Simulation summary

Q: What does r²SCAN, quasi-harmonic to first order, at constant pressure, with the electrons' part, if any give for HfTaC2 [R-3m, rhombohedral]?
A: The heat capacity at constant pressure at 300 K (r2SCAN) is 76.0 J/(mol K).

Q: What does r²SCAN, quasi-harmonic to first order, at constant pressure, with the electrons' part, if any give for Ta4Ag3Al4C2 [P-3m1, trigonal]?
A: The heat capacity at constant pressure at 300 K (r2SCAN) is 287 J/(mol K).

Q: What does r²SCAN, quasi-harmonic to first order, at constant pressure, with the electrons' part, if any give for AuGaO2 [R-3m, rhombohedral]?
A: The heat capacity at constant pressure at 300 K (r2SCAN) is 80.4 J/(mol K).

Task: estimate the r²SCAN, quasi-harmonic to first order, at constant pressure, with the electrons' part, if any result for MgCdSi2As4 [I-4].
Answer: heat capacity at constant pressure at 300 K (r2SCAN) 180.0 J/(mol K)

Q: What does r²SCAN, quasi-harmonic to first order, at constant pressure, with the electrons' part, if any give for Zr2Mo2C3 [C2/m, monoclinic]?
A: The heat capacity at constant pressure at 300 K (r2SCAN) is 135.8 J/(mol K).

Task: estimate the r²SCAN, quasi-harmonic to first order, at constant pressure, with the electrons' part, if any result for ordered Mg0.8Cd0.2S [P3m1, trigonal].
Answer: heat capacity at constant pressure at 300 K (r2SCAN) 44.4 J/(mol K)

Q: What does r²SCAN, quasi-harmonic to first order, at constant pressure, with the electrons' part, if any give for Ca4LuO(BO3)3 [Cm, monoclinic]?
A: The heat capacity at constant pressure at 300 K (r2SCAN) is 311 J/(mol K).

Q: What does r²SCAN, quasi-harmonic to first order, at constant pressure, with the electrons' part, if any give for Be6SiO8 [I-42m, tetragonal]?
A: The heat capacity at constant pressure at 300 K (r2SCAN) is 198 J/(mol K).